Task: estimate the PET-OMat-S (machine-learned potential) result for ordered CdSe0.2Te0.8 in Imm2, no. 44.
Answer: unit cell volume (20 atoms) 699.5 Å³ and volume per atom 34.98 Å³